Calculated properties

OFR2 run on Cu2Sb (dicopper antimonide) (space group P4/nmm, tetragonal) finished: unit cell volume = 94.98 Å³, number of atoms in the cell = 6
PET-OMAD-S (machine-learned potential) run on InGa5N3PAs2 (space group Cm) finished: unit cell volume = 407.6 Å³, number of formula units Z = 2, volume per atom = 16.99 Å³
PET-OMat-S (machine-learned potential) run on AlWSb (space group Fmm2, orthorhombic) finished: cell volume V (12 atoms) = 209.0 Å³
r²SCAN+U run on Au3Fe4CaO12 (space group Im-3, cubic) finished: unit cell volume = 435.2 Å³, number of formula units Z = 2
r2SCAN run on Ga12Mn (space group Im-3, cubic) (remark: doubtful) finished: unit cell volume = 441.2 Å³, number of formula units Z = 2, volume per atom = 16.97 Å³
r2SCAN run on MoMg3O6 (space group R3, rhombohedral) finished: unit cell volume (hexagonal axes, Z = 3) = 313.9 Å³, volume per atom = 10.46 Å³
SevenNet-l3i5+D3(BJ) (machine-learned potential) run on ScCu2AlO4 (space group C2/m) finished: unit-cell volume = 181.5 Å³, number of atoms in the cell = 16
BEEF-vdW run on RbKAuP (space group Ama2) finished: volume of the conventional unit cell = 507.1 Å³, number of atoms in the cell = 16
GFN1-xTB (tight binding) run on SnSiGe2 (space group R3m) finished: unit cell volume (hexagonal axes) = 612.8 Å³, number of formula units Z = 6
optB86b-vdW run on Y2BC2 (space group I4/mmm, tetragonal) finished: unit cell volume (Z = 2) = 142.8 Å³
AM05 run on Ag2SiS3 (space group Cmc21, orthorhombic) finished: cell volume V = 497.8 Å³, number of atoms in the cell = 24
vdW-DF run on BiTi2Sb3 (space group Fmm2, orthorhombic) finished: volume of the unit cell = 586.1 Å³, number of formula units Z = 4, volume per atom = 24.42 Å³
WC run on hexagonal close-packed lithium metal finished: unit cell volume (2 atoms) = 41.36 Å³, volume per atom = 20.68 Å³
SevenNet-l3i5 (machine-learned potential) run on NaCs3S4 (space group Immm, orthorhombic) finished: unit cell volume = 590.3 Å³, number of atoms in the cell = 16
r²SCAN+rVV10 run on Bi3Pd (space group Pnma, orthorhombic) finished: unit cell volume = 438.9 Å³, number of formula units Z = 4
r²SCAN+rVV10 run on PdNiPt4Cr2 (space group I4/mmm, tetragonal) finished: cell volume V = 225.0 Å³, number of atoms in the cell = 16, volume per atom = 14.06 Å³